PBE run on Na₃NpO₄ [Fmmm, no. 69] finished: unit-cell volume (64 atoms) = 874.9 Å³, volume per atom = 13.67 Å³
HSE06 run on BeCd6S7 [R3m] finished: unit-cell volume (hexagonal axes, 42 atoms) = 1005 Å³
r2SCAN run on Y₂Ni₂Te [P-6m2, no. 187] finished: unit-cell volume = 111.1 Å³, number of atoms in the cell = 5
PBEsol run on K₄ZnAsP [R3m, no. 160] finished: unit-cell volume (hexagonal axes, 21 atoms) = 712.3 Å³, volume per atom = 33.92 Å³
r2SCAN run on Ti₄CoZn₃ [P4/mmm, no. 123] finished: unit-cell volume = 119.4 Å³, number of formula units Z = 1, volume per atom = 14.93 Å³
r2SCAN run on Cs₂Be₂O₃ [P6/mmm, no. 191] finished: unit-cell volume (Z = 3) = 432.0 Å³
PBEsol run on ScGaN2 [P4/nmm] finished: unit-cell volume (8 atoms) = 82.92 Å³, volume per atom = 10.37 Å³
HSE06 run on Mn2Fe2PdPt [P2/m] (remark: not the ground state) finished: unit-cell volume = 88.98 Å³, number of formula units Z = 1
r2SCAN+D3(BJ) run on MoVS₃Te [P3m1, no. 156] finished: unit-cell volume = 116.4 Å³, number of atoms in the cell = 6, volume per atom = 19.39 Å³
vdW-DF-C09 run on BaGa₄Ge₃ [P4/mmm, no. 123] finished: unit-cell volume (Z = 1) = 176.5 Å³
PBEsol run on RbYIn2F6 [R3] (remark: doubtful) finished: unit-cell volume (hexagonal axes) = 635.5 Å³, number of formula units Z = 3
r2SCAN+U+rVV10 run on CaFe₂Br₆ [Pnnm, no. 58] finished: unit-cell volume (Z = 2) = 484.4 Å³
PBEsol run on Sc₂TiRu₃ [P-3m1, no. 164] finished: unit-cell volume (6 atoms) = 91.42 Å³
GFN1-xTB (tight binding) run on zinc-blende GaP [F-43m] finished: unit-cell volume (Z = 4) = 180.2 Å³
r2SCAN+rVV10 run on Au₃NbTe₄ [P-42m, no. 111] finished: unit-cell volume (Z = 1) = 223.4 Å³
PBEsol run on PtCoNi₂B₄ [Pm, no. 6] finished: unit-cell volume (8 atoms) = 68.10 Å³
r2SCAN+U run on Cu3W2O9 [Pnma] finished: unit-cell volume (56 atoms) = 782.3 Å³
r2SCANh run on Ra2AcNbO6 [I4/m] finished: unit-cell volume = 344.8 Å³, number of atoms in the cell = 20, volume per atom = 17.24 Å³
PBEsol run on La₂Ni₂ON₃ [Fmmm, no. 69] finished: unit-cell volume = 406.8 Å³, number of atoms in the cell = 32, volume per atom = 12.71 Å³
r2SCAN run on NaV₂Se₃S [Pm, no. 6] finished: unit-cell volume = 155.9 Å³, number of atoms in the cell = 7, volume per atom = 22.27 Å³
PET-OMAD-S (machine-learned potential) run on TiTaNb [I4mm, no. 107] finished: unit-cell volume (Z = 2) = 102.9 Å³
PBE run on Al₂O₃ (alumina) [Pbcn, no. 60] finished: unit-cell volume = 171.3 Å³, number of atoms in the cell = 20
r2SCAN+U run on K₂UTaO₆ [Fm-3m, no. 225] finished: unit-cell volume = 572.4 Å³, number of atoms in the cell = 40
r2SCAN+rVV10 run on Cs₃Mn₂Se₄ [Cmcm, no. 63] finished: unit-cell volume = 2566 Å³, number of formula units Z = 8